Calculated properties

r2SCAN meta-GGA gives cobalt aluminum germanide (Co6Al5Ge) (Cmmm) an electrons per atom (filled shells, Ge 4p) of 2.9 and a band centre from the Fermi level (filled shells, Ge 4p) of -5.13 eV.
r2SCAN meta-GGA predicts that calcium iridium germanide (CaIr2Ge2) (I4/mmm) has an electrons per atom (filled shells, Ir 5d) of 8.2, a band centre from the Fermi level (filled shells, Ir 5d) of -3.25 eV, an electrons per atom (filled shells, Ge 4s) of 1.5, a band centre from the Fermi level (filled shells, Ge 4s) of -9.69 eV, an electrons per atom (filled shells, Ge 4p) of 3.0 and a band centre from the Fermi level (filled shells, Ge 4p) of -4.27 eV.
r2SCAN meta-GGA gives tungsten arsenide (WAs2) (Cmc21) an electrons per atom (filled shells, W 5d) of 5.2, a band centre from the Fermi level (filled shells, W 5d) of -2.99 eV, an electrons per atom (filled shells, As 4s) of 1.6, a band centre from the Fermi level (filled shells, As 4s) of -11.88 eV, an electrons per atom (filled shells, As 4p) of 3.4 and a band centre from the Fermi level (filled shells, As 4p) of -4.42 eV.
r2SCAN meta-GGA predicts that Sr3Al2SbO9 (P-3m1) has an electrons per atom (filled shells, Al 3p) of 0.7, a band centre from the Fermi level (filled shells, Al 3p) of -4.05 eV, an electrons per atom (filled shells, Sb 5s) of 0.6, a band centre from the Fermi level (filled shells, Sb 5s) of -8.54 eV, an electrons per atom (filled shells, Sb 5p) of 1.1 and a band centre from the Fermi level (filled shells, Sb 5p) of -5.17 eV.
r2SCAN meta-GGA predicts that nickel silicide (Ni2Si) (Cmcm) has an electrons per atom (filled shells, Ni 3d) of 8.9, a band centre from the Fermi level (filled shells, Ni 3d) of -2.34 eV, an electrons per atom (filled shells, Si 3p) of 3.0 and a band centre from the Fermi level (filled shells, Si 3p) of -5.14 eV.
r2SCAN meta-GGA gives the Ti-In compound Ti3In (Pm-3m) an electrons per atom (filled shells, Ti 3d) of 2.9, a band centre from the Fermi level (filled shells, Ti 3d) of -1.48 eV, an electrons per atom (filled shells, In 5s) of 1.2, a band centre from the Fermi level (filled shells, In 5s) of -6.39 eV, an electrons per atom (filled shells, In 5p) of 2.9 and a band centre from the Fermi level (filled shells, In 5p) of -2.43 eV.
r²SCAN+U predicts that cesium plutonium fluoride (CsPuF5) (C2/c) has an electrons per atom (filled shells, F 2p) of 5.5 and a band centre from the valence band top (filled shells, F 2p) of -3.08 eV.
r²SCAN+U predicts that Np2O2Cl4F (C2/m) has an electrons per atom (filled shells, Cl 3p) of 5.3, a band centre from the valence band top (filled shells, Cl 3p) of -1.54 eV, an electrons per atom (filled shells, F 2p) of 5.4 and a band centre from the valence band top (filled shells, F 2p) of -4.14 eV.
r2SCAN meta-GGA gives ScNiIn (P-62m) an electrons per atom (filled shells, Sc 3d) of 1.9, a band centre from the Fermi level (filled shells, Sc 3d) of -1.75 eV, an electrons per atom (filled shells, Ni 3d) of 8.9, a band centre from the Fermi level (filled shells, Ni 3d) of -1.69 eV, an electrons per atom (filled shells, In 5s) of 1.2 and a band centre from the Fermi level (filled shells, In 5s) of -6.00 eV.
r2SCAN meta-GGA gives HfRhIn (Cmcm) an electrons per atom (filled shells, Hf 5d) of 2.9, a band centre from the Fermi level (filled shells, Hf 5d) of -2.48 eV, an electrons per atom (filled shells, Rh 4d) of 8.3, a band centre from the Fermi level (filled shells, Rh 4d) of -2.80 eV, an electrons per atom (filled shells, In 5s) of 1.0 and a band centre from the Fermi level (filled shells, In 5s) of -6.79 eV.
r2SCAN meta-GGA predicts that the Yb-Pd-In compound Yb2Pd6In13 (C2/m) has an electrons per atom (filled shells, In 5s) of 1.0, a band centre from the Fermi level (filled shells, In 5s) of -5.85 eV, an electrons per atom (filled shells, In 5p) of 2.0 and a band centre from the Fermi level (filled shells, In 5p) of -3.43 eV.
r2SCAN meta-GGA predicts that the Ba-Ag-Al compound BaAgAl (C2/m) has an electrons per atom (filled shells, Ba 5p) of 6.0, a band centre from the Fermi level (filled shells, Ba 5p) of -14.09 eV, an electrons per atom (filled shells, Ag 4d) of 9.8, a band centre from the Fermi level (filled shells, Ag 4d) of -5.11 eV, an electrons per atom (filled shells, Al 3p) of 2.8 and a band centre from the Fermi level (filled shells, Al 3p) of -2.10 eV.
r2SCAN meta-GGA gives lanthanum rhodium carbide (La8Rh2C) (C2/m) an electrons per atom (filled shells, La 5d) of 2.1, a band centre from the Fermi level (filled shells, La 5d) of -1.42 eV, an electrons per atom (filled shells, La 4f) of 0.1, a band centre from the Fermi level (filled shells, La 4f) of -1.52 eV, an electrons per atom (filled shells, Rh 4d) of 8.3 and a band centre from the Fermi level (filled shells, Rh 4d) of -2.63 eV.
r2SCAN meta-GGA gives Fe3Pt (Pmmm) an electrons per atom (filled shells, Fe 3d) of 6.7, a band centre from the Fermi level (filled shells, Fe 3d) of -3.03 eV, an electrons per atom (filled shells, Pt 5d) of 9.0 and a band centre from the Fermi level (filled shells, Pt 5d) of -4.12 eV.
r2SCAN meta-GGA predicts that rubidium potassium mercury oxide (Rb2K2Hg2O) (C2/m) has an electrons per atom (filled shells, Rb 4p) of 5.9, a band centre from the Fermi level (filled shells, Rb 4p) of -12.50 eV, an electrons per atom (filled shells, K 3p) of 5.9, a band centre from the Fermi level (filled shells, K 3p) of -15.49 eV, an electrons per atom (filled shells, Hg 5d) of 10 and a band centre from the Fermi level (filled shells, Hg 5d) of -7.55 eV.
r2SCAN meta-GGA gives NbCuSi (I4/mmm) an electrons per atom (filled shells, Nb 4d) of 4.5, a band centre from the Fermi level (filled shells, Nb 4d) of -2.86 eV, an electrons per atom (filled shells, Cu 3d) of 9.7, a band centre from the Fermi level (filled shells, Cu 3d) of -4.18 eV, an electrons per atom (filled shells, Si 3p) of 3.0 and a band centre from the Fermi level (filled shells, Si 3p) of -4.31 eV.